Calculated properties

With MACE-MPA-0 (machine-learned potential), we obtain for La3Y2LuSb3As3 (Cm, no. 8) an enthalpy of formation of -1.35 eV/atom.
With r2SCAN, we obtain for Ge2Si3 (Cm) an enthalpy of formation of 0.01 eV/atom.
With r2SCAN, we obtain for CaAg<sub>8</sub>Ga<sub>4</sub> (I4/mmm) an enthalpy of formation of -0.13 eV/atom.
With r2SCAN, we obtain for HfMoSb<sub>4</sub> (Cm) an enthalpy of formation of -0.24 eV/atom.
Calculations on TlAlThS<sub>4</sub> (P2<sub>1</sub>/m) with r²SCAN+rVV10 yield an enthalpy of formation of -1.53 eV/atom.
Calculations on Pr<sub>4</sub>SmN<sub>5</sub> (I4) with r2SCAN yield an enthalpy of formation of -1.54 eV/atom.
With PET-OMAD-S (machine-learned potential), we obtain for Al<sub>5</sub>As<sub>4</sub>Sb (R-3m) an enthalpy of formation of -0.18 eV/atom.
With PBE+D3, we obtain for Ga<sub>4</sub>SnSe<sub>7</sub> (Pc) (remark: D3 may have made this false) an enthalpy of formation of -0.55 eV/atom.
Calculations on CsCl-type TiOs with HSE06+D3 yield an enthalpy of formation of -0.96 eV/atom.
With r2SCAN, we obtain for Ba5SnGe2 (I4/mcm) an enthalpy of formation of -0.71 eV/atom.
With HSE06, we obtain for MnPtFe<sub>4</sub> (Cmmm) an enthalpy of formation of -0.22 eV/atom.
Calculations on Cd<sub>3</sub>ZnS<sub>4</sub> (R-3m) with r²SCAN+SOC (remark: doubtful: it includes the strain energy of another functional's geometry) yield an enthalpy of formation of -0.71 eV/atom.
Calculations on YSc2S3 (P-3m1) with r2SCAN yield an enthalpy of formation of -2.15 eV/atom.
With r²SCAN+rVV10, we obtain for SiTe<sub>2</sub>Se<sub>2</sub> (P3<sub>1</sub>) an enthalpy of formation of -0.23 eV/atom.
With SCAN, we obtain for LaSeBr (Pnma) (remark: doubtful: it includes the strain energy of another functional's geometry) an enthalpy of formation of -2.30 eV/atom.
Calculations on RbAgMgSe<sub>2</sub> (Cmme) with r²SCAN+rVV10 yield an enthalpy of formation of -1.08 eV/atom.